TlVSbI6 (P312) by r2SCAN+U+rVV10 shifted to the HSE06 gap -> refractive index perpendicular to the c axis at 589 nm 2.73, index of refraction for c-polarized light (589 nm) 2.66
m-ZrO2, Ti_Zr–Sc_Zr by r2SCAN meta-GGA -> charge-state transition level (-1/-2) referenced to the VBM 3.60 eV